First-principles data

K2SnTe3 (Cmce, #64) by r²SCAN+rVV10 -> net moment per formula unit 0.00 μB
Ti3Rh3Ga2 (R3m, #160) by r2SCAN meta-GGA -> total spin moment 2.94 μB per formula unit
Co2FeGa (P4/mmm, #123) by HSE06 hybrid DFT (remark: other calculations of this phase find no net moment) -> net moment per formula unit 5.79 μB
gadolinium iron garnet (Gd3Fe5O12) by r2SCAN meta-GGA -> magnetic moment 46.0 μB per formula unit
Li2HgPb (Fm-3m, #225) by r²SCAN+rVV10 -> magnetic moment 0.00 μB per formula unit
AlSnAsO4 (Pnma, #62) by r²SCAN+rVV10 -> total magnetic moment 0.00 μB/formula unit
Hf7Rh3 (P4/mmm, #123) by r2SCAN meta-GGA -> total magnetic moment per formula unit 0.00 μB
AlGe (Pnnm, #58) by r2SCAN meta-GGA -> total spin moment per formula unit 0.00 μB